When GeSe (space group Pnnm, no. 58) is calculated with TASK, the computed TASK band gap indirectness (E_dir − Eg) is 0.76 eV. When SrLuCuS3 (space group Cmcm, no. 63) is calculated with TASK, the computed TASK band gap indirectness (E_dir − Eg) is 0.16 eV.